First-principles data

1. rhombohedral NaAg$_2$CrBr$_6$ (No. 146): r²SCAN+U+rVV10 E_above_hull 48 meV/atom, mass per unit volume 4.92 g/cm³
2. triclinic Th$_9$PuO$_{20}$ (No. 2): r²SCAN+U E_above_hull 5 meV/atom, mass per unit volume 10.12 g/cm³